Formula; Symmetry; Method; Average distance from the Ag site to its 4 nearest neighbors [Å]
Ni2AgAuSe8; C2/m; DFT (r2SCAN); 2.559